First-principles data

[r2SCAN+U shifted to the HSE06 gap] CsFeF4 [P4/nmm]: refractive index at 589 nm (across c) = 1.57, refractive index at 589 nm (along c) = 1.60
[r2SCAN+U shifted to the HSE06 gap] Mn₃(PO₄)₂ [P2₁/c]: refractive index at 589 nm (at 61° from c) = 1.63, refractive index at 589 nm (along b) = 1.66, refractive index at 589 nm (at 29° from a) = 1.66
[r2SCAN shifted to the HSE06 gap] Ca5Al2P6 [Pbam]: refractive index at 589 nm (along a) = 3.17, refractive index at 589 nm (along b) = 3.61, refractive index at 589 nm (along c) = 3.11
[r2SCAN shifted to the HSE06 gap] RbNp(PO4)2 [P-3]: refractive index at 589 nm (across c) = 1.78, refractive index at 589 nm (along c) = 1.81